DFT results

In experiments on unstrained Pd (Fm-3m), the density is 12.02 g/cm³ (at STP). Calculations on fcc Pd (+1.5% equibiaxial strain in (001)) with PBEsol yield a density of 12.08 g/cm³, a mean distance to the nearest neighbour of 2.729 Å, a shortest distance from Pd to its first shell of neighbours of 2.729 Å, a longest distance from Pd to its first shell of neighbours of 2.781 Å and a strain normal to the (001) plane of -2.365 %.
With r²SCAN+rVV10, we obtain for Li2MgGeO4 (P2/m) a density of 4.20 g/cm³, an energy above competing phases of 45 meV/atom and a cohesive energy of 4.91 eV/atom.